Simulation summary

* orthorhombic LiMnO4 (Cmcm, orthorhombic): r2SCAN+rVV10 unit cell volume (Z = 4) 275.3 Å³